Calculated properties

compound & symmetry & theory & percent change of axes for 1 percent of volume (a) & percent change of axes for 1 percent of volume (c) \\
\hline
Li$_{2}$MnF$_{6}$ (lithium hexafluoromanganate(IV)) & P$\bar{3}$m1, No. 164 & r2SCAN+U & 0.31 & 0.37 \\
2H-NbSe2 & P63/mmc & r2SCAN+rVV10 & 0.14 & 0.71 \\
Nb$_{5}$Te$_{4}$ & I4/m, No. 87 & DFT (r2SCAN) & 0.21 & 0.58 \\
CoMgGe & P4/nmm, No. 129 & DFT (r2SCAN) & 0.34 & 0.31 \\